First-principles data

crystal  symmetry  system  lab value  functional  remark  result
Al3Au2HfIrZr2  Amm2  -  -  r²SCAN  -  hafnium electric field gradient (Vzz) -10.5 ×10²¹ V/m²; abs(CQ) for Hf 858 MHz; highest NQR transition frequency for Hf 182 MHz; zirconium electric field gradient (Vzz) -4.69 ×10²¹ V/m²; ηQ(Zr) 0.58
AsAuTe  Pca2_1  -  -  r2SCAN+rVV10 and r2SCAN  signs depend on the cell's orientation  e15 0.02 C/m²; e24 0.20 C/m²; e31 -0.04 C/m²; e32 0.05 C/m²; e33 0.16 C/m²
Y2S3  R-3  -  Y2S3 (P21/m): refractive index 2.61 (at 589 nm)  r²SCAN  -  lowest zone-center optical phonon frequency (negative if imaginary) 93.10 cm⁻¹; average ε∞ 5.222; direction-averaged n(0) 2.285; optical birefringence (extraordinary minus ordinary) -0.120
Cu4La3Zn7  C2/m  -  -  r²SCAN  -  ρλ product along the least favorable axis 26.3 ×10⁻¹⁶ Ω m²
Ca2In3Mg  Fmmm  -  -  r²SCAN  -  per-atom electron population of the occupied In(5s) states 1.3; DOS-weighted average of E − EF over occupied In 5s states -5.74 eV; per-atom electron population of the occupied In(5p) states 2.9; DOS-weighted average of E − EF over occupied In 5p states -2.18 eV
CdCu  Pnma  -  -  DFT-LDA  doubtful  density of states N(E) averaged over approximately EF ± 0.2 eV 0.284 states/eV per atom
copper(I) phosphate (Cu3PO4)  I-42m  electron carriers  -  HSE06 + spin-orbit coupling  -  Seebeck coefficient (1e+18 cm⁻³ doping, 600 K) -477 μV K⁻¹; Seebeck coefficient (1e+19 cm⁻³ doping, 600 K) -282 μV K⁻¹; Seebeck coefficient (1e+20 cm⁻³ doping, 600 K) -112 μV K⁻¹
GaPd6Sb2  P-62m  -  -  r²SCAN  -  shear modulus μ 37.9 GPa; elastic modulus 105 GPa; Poisson's ratio σ 0.38; calculated density 10.6 g/cc; bulk modulus 138 GPa; universal elastic anisotropy index 2.2
CsMnN2  Cmce  -  -  r²SCAN  -  E_f -0.36 eV/atom
NiRhP  P4/nmm  -  -  r²SCAN  -  nickel electric field gradient (Vzz) 0.68 ×10²¹ V/m²; ηQ(Ni) 0.00; abs(CQ) for Ni 2.65 MHz; highest NQR transition frequency for Ni 1.32 MHz; rhodium electric field gradient (Vzz) 0.22 ×10²¹ V/m²; ηQ(Rh) 0.00
Al2CuPd  P4/mmm  same cell size and shape as PdCuZn2  -  WC  -  density of states N(E) averaged over approximately EF ± 0.2 eV 0.226 states/eV per atom; average vF 11.00 10⁵ m/s
ScTiCu4GaAl  P4/mmm  -  -  r²SCAN  -  abs(CQ) for Ti 6.56 MHz; highest NQR transition frequency for Ti 1.41 MHz; copper electric field gradient (Vzz) -0.55 ×10²¹ V/m²; ηQ(Cu) 0.66; abs(CQ) for Cu 2.95 MHz; highest NQR transition frequency for Cu 1.58 MHz
CaO4Sr3  Cmmm  electron carriers  -  r2SCAN + spin-orbit coupling  -  highest power factor normalised by the relaxation time at 300 K 10 ×10¹⁰ W/(m K² s); highest power factor normalised by the relaxation time at 600 K 30 ×10¹⁰ W/(m K² s); highest power factor normalised by the relaxation time at 900 K 55 ×10¹⁰ W/(m K² s)
AsGa4P2Sb  P3m1  (0001)-plane biaxial strain: +1.5%  -  LAK  doubtful: the gap is so narrow that the bands may be crossed or inverted  calculated minimum direct band gap 0.094 eV
GeS4Sc5  I4/m  -  -  r²SCAN  -  mean ε2 over 800–2500 nm (interband only, no Drude term) 5.4
Al2Ga2InN5  Cm  -  -  GGA-PBEsol  doubtful  orientationally averaged effective hole mass (harmonic average) 0.955 m_e